* tetragonal perovskite BaTiO3: BEEF-vdW unit cell volume 67.80 Å³, number of formula units Z 1, volume per atom 13.56 Å³
* ordered Sc0.5In0.5N in C2/m, no. 12: DFT (PBEsol) unit cell volume (24 atoms) 285.3 Å³
* Ga6P2As3Sb in P3m1, no. 156: PET-OMat-S (machine-learned potential) conventional cell volume 235.0 Å³, number of atoms in the cell 12
* heazlewoodite (Ni3S2): SevenNet-l3i5 (machine-learned potential) unit cell volume (hexagonal axes) 200.6 Å³, number of formula units Z 3, volume per atom 13.37 Å³
* Hf2NbMo3 in R-3m, no. 166: r2SCAN meta-GGA volume of the unit cell (hexagonal axes) 330.4 Å³, number of formula units Z 3
* Al4N3P in Pm, no. 6: PET-OMAD-S (machine-learned potential) unit cell volume 100.1 Å³, number of atoms in the cell 8
* GaAlAsSb in Pmc21, no. 26: r2SCAN meta-GGA unit-cell volume (8 atoms) 207.2 Å³, volume per atom 25.90 Å³
* Mg2ZnHgTe4 in Pm, no. 6: r2SCAN meta-GGA unit cell volume 262.1 Å³, number of formula units Z 1
* CaAuZn2 in R3m: mBEEF unit-cell volume (hexagonal axes) 260.9 Å³, number of atoms in the cell 12, volume per atom 21.75 Å³
* AgAlS2 in P3m1, no. 156: DFT (PBE) unit cell volume 74.61 Å³, number of atoms in the cell 4
* CaIrO3-type MgGeO3: rigid-ion Morse (force field) unit cell volume 187.9 Å³, number of atoms in the cell 20
* CaMgO2 in P4/nmm, no. 129: SevenNet-l3i5 (machine-learned potential) unit cell volume 105.4 Å³, number of atoms in the cell 8, volume per atom 13.17 Å³